DFT results

Within r2SCAN+D4, La3Si2 [No. 127] is found to have a volume of the conventional unit cell (10 atoms) of 280.0 Å³.
Within DFT (PBEsol), Hf5BN4 [No. 87] is found to have a conventional cell volume of 235.1 Å³ and a number of atoms in the cell of 20.
CsAuO2 [C2/c] was studied in DFT (r2SCAN), where its volume of the unit cell (16 atoms) equals 400.6 Å³ and its volume per atom equals 25.04 Å³.
Within DFT (PBEsol), CdZrIrNi [F-43m] is found to have a unit cell volume (16 atoms) of 255.8 Å³.
Hg5S4Te [No. 82] was studied in DFT (r2SCAN), where its unit-cell volume equals 556.0 Å³, its number of formula units Z equals 2 and its volume per atom equals 27.80 Å³.
AgGeSb [P63mc] was studied in r2SCAN+SOC, where its unit cell volume (6 atoms) equals 140.9 Å³.
Within DFT (r2SCAN), Ba3PtAu2As3 [No. 155] is found to have a cell volume V (hexagonal axes, 27 atoms) of 732.9 Å³ and a volume per atom of 27.15 Å³.
La3Te4O10Cl5 [No. 2] was studied in DFT (r2SCAN), where its volume of the unit cell (22 atoms) equals 433.4 Å³.
Na2LaYTe4 [No. 10] was studied in DFT (PBEsol), where its unit cell volume (8 atoms) equals 256.7 Å³.
Within r2SCAN+U, copper(II) metasilicate [No. 63] is found to have a conventional cell volume (40 atoms) of 460.8 Å³.
Within r2SCAN+rVV10, LiHoS2 [No. 166] is found to have a conventional cell volume (hexagonal axes) of 238.1 Å³, a number of formula units Z of 3 and a volume per atom of 19.84 Å³.
Within r2SCAN+SOC, Ag2Au4In [Cm] is found to have a unit cell volume of 249.5 Å³ and a number of atoms in the cell of 14.